Calculated properties

formula & symmetry & case & method & remark & result \\
\hline
CoWTeO$_6$ & P2$_1$2$_1$2 & - & r2SCAN+U+rVV10 & - & field gradient Vzz (Te) -50.1 ×10²¹ V/m²; field gradient's asymmetry (Te) 0.64 \\
CoIr$_5$Si$_3$ & I-4m2 & - & DFT (PBEsol) & - & volume 14.2 Å³/atom \\
Nb on c-BN(001) & - & - & r2SCAN with HSE06 band edges & this method failed its lab check & electron barrier 2.90 eV; hole barrier 2.88 eV \\
KCr$_2$ThO$_8$ & C2 & - & r2SCAN+U & - & net magnetic moment 0.08 μB/atom \\
Cs$_2$NiH$_6$ & Fm-3m & - & HSE06 hybrid DFT & - & calculated band gap 4.50 eV \\
In$_2$SnSe$_4$ & C2/m & - & r2SCAN+rVV10 & - & colour CIELAB (L*) 67; colour CIELAB (a*) -1; colour CIELAB (b*) -3; colour CIELAB (C*) 3 \\
CsPdO$_6$Br & P312 & - & HSE06+BSE & - & energy of the lowest bright exciton 2.506 eV \\
C15 NbCo$_2$ & - & - & HSE06+D3 & - & spin moment of Nb 0.51 μB; spin moment of Co 2.08 μB \\
RbZn4As2P & P4/mmm & - & r2SCAN shifted to the HSE06 gap & - & refractive index at long wavelengths 3.09; electronic permittivity 9.55; refractive index at 589 nm 3.54; birefringence at long wavelengths 0.128; birefringence at 589 nm 0.154; onset of direct absorption at 1 per μm 1.86 eV \\
Sr$_2$Ag$_4$SnSb$_3$ & P-4m2 & - & r2SCAN+rVV10 & - & calculated band gap with spin-orbit coupling 0.00 eV \\
CuRuO4 & I41/a & - & r2SCAN+U+rVV10 & - & field gradient Vzz (Cu) 0.50 ×10²¹ V/m²; field gradient's asymmetry (Cu) 0.00; quadrupole coupling size (Cu) 2.69 MHz; highest NQR line (Cu) 1.34 MHz; field gradient Vzz (Ru) -4.63 ×10²¹ V/m²; field gradient's asymmetry (Ru) 0.00 \\
Nb$_2$MoAl$_{12}$ & Cm & - & TM & doubtful: it includes the strain energy of another functional's geometry & formation energy -0.19 eV/atom \\
In$_2$USnTe$_4$ & P2/m & - & r2SCAN+rVV10 & - & mean Bader charge (In) 0.57 e; mean Bader charge (U) 1.67 e; mean Bader charge (Sn) 0.69 e; mean Bader charge (Te) -0.87 e \\
AgNiSbS3 & P212121 & Mn on Ni's site & r2SCAN with HSE06 band edges & further charges may be stable & unpaired electrons (charge +1) 4; unpaired electrons (charge 0) 3 \\
Pr2Tl & Pmmn & (001) surface, ending in half a plane of Pr over Pr and, on the other side, ending in half a plane of Pr over PrTl & r2SCAN meta-GGA & - & mean surface energy 0.91 J/m²; mean tensile surface stress averaged over directions 0.9 N/m \\
TiZn$_3$Ga$_3$ & R-3m & - & r2SCAN meta-GGA & - & unscreened plasma energy of free electrons 5.01 eV; least unscreened plasma energy over polarisations 4.55 eV; lowest plasmon 13.87 eV; sunlight absorbed by an opaque piece 41 %; daylight through a 10 nm film 16 %; width of hyperbolic range 0.00 eV \\
Ta4Nb2C5 & C2/m & - & r2SCAN+DMFT at 600 K with a fixed double counting & - & magnetic ions' share of the states at the poorer edge of the gap by DMFT, taken as 0 if there is no gap or a wide band sets it 0.00 % \\
In$_3$AlP$_3$Sb & Pmm2 & under biaxial strain of +1% in the (100) plane & DFT (PBEsol) & - & lowest optical phonon at the zone centre (negative if imaginary) 59.45 cm⁻¹ \\
CaV$_{0.25}$Mo$_{0.75}$O$_3$ & Pnma & disordered solid solution & r2SCAN+U & - & mean nearest neighbour distances (V–O) 1.98 Å; mean nearest neighbour distances (Mo–O) 2.02 Å \\
Pd$_5$BH$_4$ & R-3m & - & linear response in r2SCAN & - & electron-phonon coupling λ 0.50 \\
beta-rubidium oxalate & - & hole-type charge carriers & r2SCAN + SOC & The holes are so heavy that they may hop rather than move in bands, which the calculation assumes & Seebeck coefficient at 300 K (doping 1e+18 per cm³) 750 μV/K; Seebeck coefficient at 300 K (doping 1e+19 per cm³) 552 μV/K; Seebeck coefficient at 300 K (doping 1e+20 per cm³) 354 μV/K; Seebeck coefficient at 300 K (doping 1e+21 per cm³) 164 μV/K \\
Ba$_2$AgSn$_6$ & P-3m1 & - & r2SCAN meta-GGA & - & width of hyperbolic range 0.00 eV; mean interband ε2 from 800 to 2500 nm 36 \\
InAlN (In content 12.5%)/GaN heterojunction grown on GaN(10−10) & - & - & HSE06 + SOC & - & electron barrier from the first layer into the second -0.514 eV; calculated first layer's gap 4.139 eV; calculated second layer's gap 3.222 eV \\
NbP (001) (I4$_1$md) on MoP (10-10) (P-6m2) & - & - & r2SCAN+rVV10 & - & shortest distance across 2.50 Å \\
Sr$_3$Ni$_2$PuO$_9$ & P-3m1 & - & r2SCAN+U & - & sizes of spin moments (with spin-orbit coupling, Ni) 1.42 μB; sizes of spin moments (with spin-orbit coupling, Pu) 1.50 μB; net spin moment (with spin-orbit coupling) 3.93 μB per formula unit \\
MgPb4SSe4 & I4/m & +0.5% biaxial strain in the (001) plane & r2SCAN meta-GGA & - & volume 27.6 Å³/atom \\
CoRhP & Pnma & - & r2SCAN meta-GGA & - & mean Bader basin volume (Co) 9.3 Å³; mean Bader basin volume (Rh) 13.7 Å³; mean Bader basin volume (P) 11.9 Å³ \\
V$_2$Ni$_9$Sb & P4/mmm & - & r2SCAN meta-GGA & - & states at Fermi level with spin-orbit coupling 0.81 per eV per atom \\
Ti4IrAu & P4/mmm & - & PET-MAD-S 1.6 (machine-learned potential) & without LO-TO splitting & highest zone-center phonon frequency 329 cm-1 \\
Mg$_2$Ag$_3$Ga$_3$ & Pmmm & - & r2SCAN meta-GGA & - & field gradient Vzz (Mg) -0.20 ×10²¹ V/m²; field gradient's asymmetry (Mg) 0.46; quadrupole coupling size (Mg) 0.943 MHz; highest NQR line (Mg) 0.273 MHz \\
SrPbCdO$_2$Br$_2$ & Cm & same cell size and shape as BaPbCdO$_2$Br$_2$ & DFT (PBEsol) & - & lowest optical phonon at the zone centre (negative if imaginary) 47.45 cm⁻¹ \\
CuAl$_2$Cr$_3$S$_8$ & R3m & temperature: 600 K & r2SCAN meta-GGA & - & median free path (heat carriers) 86 nm; median speed (heat carriers) 3.6 km/s; median lifetime (heat carriers) 24 ps \\